First-principles data

- Ag2CaSiF8 (P2/m, monoclinic): r²SCAN distance to the convex hull 81 meV per atom, E_coh 4.46 eV/atom, density ρ 4.27 g cm⁻³
- CsRbPb2Sb2 (P3m1): r²SCAN+rVV10 distance to the convex hull 14 meV per atom, E_coh 2.66 eV/atom, density ρ 5.91 g cm⁻³, ΔHf (incl. SOC) -0.425 eV/atom
- TiCl2 (Cm, monoclinic): SCAN theoretical Eg 0.90 eV
- Fm-3m PaAs(100) on Pm-3m MgAg(100): r²SCAN+rVV10 W_sep 1.58 J/m^2, minimum atom–atom distance between film and substrate 2.57 Å, ΔΦ (PaAs relative to MgAg) -0.97 eV
- Ta4SnB3 (P63/mmc), 119Sn Mössbauer spectrum: r²SCAN δIS (Sn, rel. to CaSnO3 or SnO2) 1.84 mm/s, Sn Mössbauer ΔEQ 1.96 mm/s, electric field gradient (EFG) Vzz at tin nuclei -23.6 ×10²¹ V/m², EFG asymmetry parameter η at the Sn site 0.00
- Cs3Nd2HoTe6 (C2/m): r²SCAN+rVV10 shifted to the HSE06 gap long-wavelength refractive index 2.48, optical permittivity ε_opt 6.14, RI at 589 nm 2.79, Δn (long-wavelength limit) 0.127, Δn at 589 nm 0.247, absorption threshold for vertical transitions at α = 1 μm⁻¹ 2.66 eV
- MgF2 (Pbcn, orthorhombic): r²SCAN dω/dP of the highest-frequency phonon 6.7 cm-1/GPa, mode Grüneisen parameter of the highest-frequency phonon 1.29, minimum mode Grüneisen parameter for frequencies at or above 50 cm-1 -0.8, bulk modulus (K) 101 GPa [measured: bulk modulus = 69 GPa (α-PbO2 type)]
- Tm3Sr4LiSe8 (R-3m, rhombohedral): r²SCAN+rVV10 formation energy per atom -2.15 eV/atom